Computed values

We ran r2SCAN+rVV10 on Na3LaEr2Te6 (C2/m) and found that its minimum Er–Te interatomic distance is 3.06 Å, its minimum Na–Te interatomic distance is 3.14 Å and its minimum La–Te interatomic distance is 3.20 Å.

We ran r2SCAN on Ba2Sr5B4S13 (C2/c) and found that its minimum B–S interatomic distance is 1.81 Å, its minimum Sr–S interatomic distance is 2.97 Å and its minimum Ba–S interatomic distance is 3.05 Å.

When Gd2ZnPo2O6(SO4)2 (P-1) is calculated with r2SCAN, the minimum S–O interatomic distance is 1.48 Å, the minimum Po–O interatomic distance is 2.00 Å, the minimum Zn–O interatomic distance is 2.00 Å and the minimum Gd–O interatomic distance is 2.25 Å.

We ran r2SCAN+rVV10 on C14H14CdCl2N2O4 (P-1) and found that its minimum H–Cl interatomic distance is 2.43 Å and its minimum Cd–Cl interatomic distance is 2.60 Å.

When AuAsO4 (I-4) is calculated with r2SCAN, the minimum As–O interatomic distance is 1.70 Å and the minimum Au–O interatomic distance is 1.99 Å.

When Ba3In2Sb4 (C2/m) is calculated with r2SCAN+rVV10, the minimum In–Sb interatomic distance is 2.78 Å and the minimum Ba–Sb interatomic distance is 3.42 Å.

When RbPaIrO6 (Imma) is calculated with r2SCAN, the minimum Ir–O interatomic distance is 1.89 Å, the minimum Pa–O interatomic distance is 2.15 Å and the minimum Rb–O interatomic distance is 3.24 Å.

When C4H6CuN3 (I-42d) is calculated with r2SCAN+rVV10, the minimum C–H interatomic distance is 1.09 Å, the minimum C–N interatomic distance is 1.33 Å and the minimum Cu–N interatomic distance is 1.91 Å.